rutile IrO2: theory against experiment

### Cohesive energy
| source | value | notes |
|---|---|---|
| RPA, on the r²SCAN structure | 4.85 eV/atom | calculated |
| r²SCAN | 5.22 eV/atom | calculated |
| GGA-PBE | 5.32 eV/atom | calculated |
| r²SCAN+rVV10 | 5.42 eV/atom | calculated |
| the RPA on formation and cohesion (on r²SCAN's orbitals) | 4.85 eV/atom | calculated |
| measured | 4.6736 eV per atom | tetragonal, 0 K |

### Entropy at 300 K
| source | value | notes |
|---|---|---|
| PET-OMAD-S (machine-learned potential) | 49.5 J/(K mol IrO2) | calculated |
| GGA-PBEsol | 49.53 J/(K mol IrO2) | calculated |
| measured | 51 J/(mol K) | standard entropy, tetragonal, 298 K |

### Resistivity at 300 K
| source | value | notes |
|---|---|---|
| the Boltzmann equation for a metal (on r²SCAN's electron-phonon coupling, with PBEsol's spin-orbit correction) | 13.25 μΩ cm | calculated |
| PBEsol with spin–orbit coupling | 12 μΩ cm | calculated |
| r²SCAN | 8.583 μΩ cm | calculated |
| GGA-PBEsol | 7.974 μΩ cm | calculated |
| measured | 49 μΩ cm | rutile, 300 K |